Calculated properties

tetragonal Cd₂SSe [#123] was studied in revTPSS, where its conventional cell volume equals 86.47 Å³, its number of formula units Z equals 1 and its volume per atom equals 21.62 Å³.
Within PET-OMAD-S (machine-learned potential), β-cristobalite-type GeO₂ [#122] is found to have a unit cell volume of 193.6 Å³ and a number of atoms in the cell of 12.
Within DFT-PBEsol, cubic PbWO₃ [#221] is found to have a volume of the conventional unit cell of 63.24 Å³, a number of atoms in the cell of 5 and a volume per atom of 12.65 Å³.
orthorhombic PtCo₃Si₂ [#26] was studied in DFT-PBEsol, where its unit-cell volume equals 136.6 Å³, its number of formula units Z equals 2 and its volume per atom equals 11.39 Å³.